DFT results

Calculations on trigonal Ta$_3$Cr$_8$Al [P3m1] with DFT (r2SCAN) yield a V$_{zz}$ at the Al nucleus of 0.01 ×10²¹ V/m².